Crystal  Space group  Functional  Remark  Energy of mixing from Hf3Ti2S5Se5 and Mo3Ti2S5Se5 in the Cm structure [meV/atom]
Ti2MoHf2S5Se5  Cm  BEEF-vdW  doubtful: it includes the strain energy of another functional's geometry  35.16